formula & symmetry & method & phonon thermal conductivity at T = 300 K (Slack model) [W m-1 K-1] \\
\hline
BiO3RbSr & No. 173 & Slack's formula on r²SCAN's elastic constants & 2.6 \\